Calculated properties

intermetallic AlCu in Pmmn was studied in DFT-PBE, where its volume of the unit cell equals 55.09 Å³, its number of formula units Z equals 2 and its volume per atom equals 13.77 Å³.
Within BKS (force field), SiO2 in P6322 is found to have a cell volume of 202.9 Å³, a number of atoms in the cell of 12 and a volume per atom of 16.91 Å³.